Task: estimate the r²SCAN result for Sc4HfSiO4(AsO4)4 (Imma).
Answer: calculated density 4.89 g cm⁻³, formation energy with respect to competing phases 22 meV/atom and cohesive energy 5.83 eV/atom

Q: What does r2SCAN+rVV10 give for non-crystalline S0.5Si0.33Ge0.17 (remark: a learned potential made the glass)?
A: The mass density (ρ) is 2.42 g cm⁻³.

Q: What does r²SCAN give for Co2Ni5 (C2/c)?
A: The calculated density is 9.23 g cm⁻³, the cohesive energy is 4.66 eV/atom and the density of states at the Fermi energy is 1.10 per eV per atom.

Q: What does r²SCAN give for TmRu2Ge2 (I4/mmm)?
A: The calculated density is 9.90 g cm⁻³, the formation energy with respect to competing phases is -45 meV/atom and the density of states at the Fermi energy is 0.43 per eV per atom.